Computed values

compound	symmetry	theory	magnetic moment [μB/formula unit]
Na3SrW4O7N5	P1	DFT-r2SCAN	0.00
NaGeVO4	Pnma	r²SCAN+U	0.00